First-principles data

| Crystal | Space group | Functional | Remark | Result |
|---|---|---|---|---|
| Ga3In2NiY3 | P-62m | r2SCAN | - | unit cell volume (Z = 1) 190.5 Å³; volume per atom 21.17 Å³ |
| Ge3Ga3Sb3SeS2 | P31m | HSE06+D3(BJ) | - | unit cell volume 300.0 Å³; number of formula units Z 1 |
| InScSeTe2 | R3m | rev-vdW-DF2 | - | unit cell volume (hexagonal axes, Z = 3) 429.6 Å³ |
| V2W2Ge3Si5 | Pm | PET-MAD-S 1.6 (machine-learned potential) | - | unit cell volume 162.7 Å³; number of formula units Z 1 |
| Mg5Sb2Te2 | F-43m | r2SCAN | - | unit cell volume (72 atoms) 2291 Å³ |
| Ta3NbRu5Co | Cm | r2SCAN | - | unit cell volume (Z = 2) 300.3 Å³; volume per atom 15.01 Å³ |
| NiAs-type MoN | P63/mmc | PET-OMAD-S (machine-learned potential) | - | unit cell volume (Z = 2) 39.10 Å³ |
| B8N7As | Fmm2 | rev-vdW-DF2 | - | unit cell volume 639.2 Å³; number of atoms in the cell 64; volume per atom 9.988 Å³ |
| Sn2PbSrO6 | Imm2 | MACE-MPA-0 (machine-learned potential) | - | unit cell volume 278.0 Å³; number of formula units Z 2; volume per atom 13.90 Å³ |
| AlMn6BSb | P-6 | PET-OMat-S (machine-learned potential) | - | unit cell volume 114.5 Å³; number of formula units Z 1 |
| AgPdCaSi2 | I-4m2 | WC | - | unit cell volume 178.6 Å³; number of formula units Z 2 |
| SrPdSn3 | I4mm | HSE12 | - | unit cell volume 260.8 Å³; number of atoms in the cell 10 |
| Ti2Na2As2O | I4/mmm | r2SCAN | - | unit cell volume 251.6 Å³; number of formula units Z 2 |
| BeTa | Pm-3m | PBE | - | unit cell volume 26.80 Å³; number of atoms in the cell 2 |
| GeO2 | P6_322 | PBEsol | - | unit cell volume (Z = 4) 207.1 Å³ |
| CdMn | Pm-3m | RPBE | not the ground state | unit cell volume 38.05 Å³; number of atoms in the cell 2 |